Computed values

When CaTi(PO4)2 (space group P-3m1) is calculated with HSE, the computed band gap is 3.74 eV.
When C15H9Br3N2O2 (space group P1) is calculated with HSE, the computed band gap is 4.02 eV.
We ran r²SCAN on NiCuAl2 (space group Fm-3m) and found that its computed band gap is 0.00 eV.
When K2Au (space group I4/mcm) is calculated with r²SCAN, the computed band gap is 0.00 eV.
When Ca2RuIrO6 (space group C2/m) is calculated with r²SCAN, the computed band gap is 0.16 eV.
When lanthanum aluminate (space group R-3) is calculated with HSE, the computed band gap is 5.74 eV. As measured, LaAlO3 (amorphous) has a band gap of 5.6 eV.
We ran HSE on Mg2SbPO6 (space group Cmcm) and found that its computed band gap is 4.58 eV.
When scheelite-type lead tungstate (space group I41/a) is calculated with r²SCAN, the computed band gap is 3.66 eV. As measured, it has a band gap of 3.9 eV (scheelite).
When CaMgSe2 (space group R-3m) (on the lattice of CaMgS2) is calculated with ωB97X, the computed band gap is 7.51 eV.
We ran r²SCAN on Mg3VH7 (space group P63/mmc) and found that its computed band gap is 0.00 eV.
When Ba3GdLuS6 (space group R-3c) is calculated with r2SCAN+rVV10, the computed band gap is 2.41 eV.
When potarite (PdHg) (space group P4/mmm) is calculated with rSCAN, the computed band gap is 0.00 eV.